Calculated properties

compound & symmetry & method & average Bader volume of La [Å^3] & average Bader volume of Pd [Å^3] & average Bader volume of Sn [Å^3] \\
\hline
LaPd6Sn & P4/mmm & DFT (r2SCAN) & 18.0 & 17.5 & 15.8 \\